Computed values

Formula; Symmetry; System; Theory; Remark; Result
ZrGaCuS₃; Cmcm; -; hybrid DFT (HSE06); -; theoretical band gap 1.24 eV
Sn (100) [I4₁/amd] grown on CsAu (110) [Pm3̄m]; -; -; r²SCAN+rVV10; -; "shortest distance across 2.76 Å; interface dipole 1.53 eV"
AlY₃Se₆; Cmc2₁; -; r²SCAN+rVV10 shifted to the HSE06 gap; -; "refractive index at long wavelengths 2.55; electronic permittivity 6.51; refractive index at 589 nm 2.73; birefringence at long wavelengths 0.061; birefringence at 589 nm 0.085; onset of direct absorption at 1 per μm 2.82 eV"
TlBi2CrO6; R3; -; r²SCAN+U; -; volume 13.8 Å³/atom
IrLa₂Ge₃; P6/mmm; Mössbauer hyperfine parameters of 193Ir; DFT (r2SCAN); -; isomer shift against Ir metal (Ir) 0.34 mm/s
NbFeS₅; P2₁/m; -; r²SCAN+rVV10; -; density 3.85 g/cm³
W5Ge4Si6; I4mm; -; DFT (r2SCAN); -; formation energy -0.11 eV/atom
NdSm2Tb5; Pbam; -; DFT (r2SCAN); -; "mean Bader basin volume (Nd) 33.5 Å³; mean Bader basin volume (Sm) 32.6 Å³; mean Bader basin volume (Tb) 32.8 Å³"
IrSn4; Ccce; -; DFT (r2SCAN); -; "unscreened plasma energy of free electrons 4.39 eV; least unscreened plasma energy over polarisations 3.90 eV; lowest plasmon 15.07 eV; sunlight absorbed by an opaque piece 40 %; daylight through a 10 nm film 15 %; width of hyperbolic range 0.00 eV"
Zn₃Ag₂Ba; C2/m; -; DFT (r2SCAN); -; "field gradient Vzz (Ba) -7.12 ×10²¹ V/m²; field gradient's asymmetry (Ba) 0.02; quadrupole coupling size (Ba) 40.6 MHz; highest NQR line (Ba) 20.3 MHz"
Fe₂CaPN; Cmcm; -; DFT (r2SCAN); -; "rms displacement along one axis at 298 K (Ca) 0.071 Å; rms displacement along one axis at 298 K (Fe) 0.067 Å; rms displacement along one axis at 298 K (P) 0.067 Å; rms displacement along one axis at 298 K (N) 0.071 Å"
Cu₂MnSO₆; R3; -; DFT (PBEsol); doubtful; "density of states within about 0.2 eV of the Fermi level 0.349 states/eV per atom; spin polarisation near the Fermi level 92.79 %; largest spin moment on one atom 4.034 μB"